SrGeIrO$_{6}$ in P$\bar{3}$1c, #163; r²SCAN; second-order elastic constant C$_{11}$ 240 GPa; second-order elastic constant C$_{12}$ 116 GPa; second-order elastic constant C$_{13}$ 63.4 GPa; second-order elastic constant C$_{33}$ 124 GPa; second-order elastic constant C$_{44}$ 44.6 GPa; second-order elastic constant C$_{15}$ 18.3 GPa